According to r²SCAN with spin–orbit coupling, conduction electrons in Ga₃AsTeSe₂ (Cm) (remark: The undoped crystal's own electrons and holes change the coefficient by 10 μV/K or more up to 10¹⁸ per cm³ at 600 K and up to 10¹⁸ at 900 K, and the second set's often at heavier doping and lower temperature too. Those values hang on the gap, and on giving electrons and holes the same relaxation time. r2SCAN usually makes a gap too narrow. HSE06 gives these bands a gap of 0.85 eV) has a (S²σ/τ)_max at T = 300 K subject to abs(S) ≥ 100 μV/K of 1.4 ×10¹⁰ W/(m K² s), a (S²σ/τ)_max at T = 600 K subject to abs(S) ≥ 100 μV/K of 4.5 ×10¹⁰ W/(m K² s) and a (S²σ/τ)_max at T = 900 K subject to abs(S) ≥ 100 μV/K of 17 ×10¹⁰ W/(m K² s).
According to r2SCAN meta-GGA, La2AgZn4Al3 (P-4m2) has a DOS(EF) of 0.39 per eV per atom.
According to HSE06 hybrid DFT, TiRh₂Zn (P4/mmm) has an elastic tensor component C13 of 131.0 GPa, an elastic tensor component C33 of 313.3 GPa, an elastic tensor component C44 of 89.15 GPa, a Poisson's ratio νH in the Hill approximation of 0.299, a vL (polycrystal) of 5.871 km s⁻¹ and a transverse sound velocity vt of the polycrystalline aggregate of 3.144 km s⁻¹.
At the PBEsol+DMFT at 600 K with a fixed double counting, paramagnetic level, Fe₂CoCu (P4/mmm) (double counting: fixed, bands: pbesol, kelvin: 600) shows a paramagnetic DMFT band gap of 0.0 eV, a DMFT long-time local moment along one axis in the paramagnetic state, maximum over sites of 2.31 μ_B and a largest equal-time local moment ⟨m_z²⟩^(1/2) from dynamical mean-field theory (DMFT) of 2.61 μ_B.